Computed values

Li4Ni3O16Sb2V3 (space group No. 8) was studied in r²SCAN+U, where its OH adsorption free energy equals -0.32 eV, its O₂ evolution overvoltage equals 1.42 V and its reaction Gibbs energy ΔG of the OH-to-O step equals 1.14 eV.